DFT results

DFT-PBEsol gives TaVPt2Al2 (P-4m2) a unit cell volume of 104.4 Å³ and a number of atoms in the cell of 6.

DFT-PBEsol predicts that LiTaF3 (P63/mmc) has a cell volume V of 171.1 Å³ and a number of formula units Z of 2.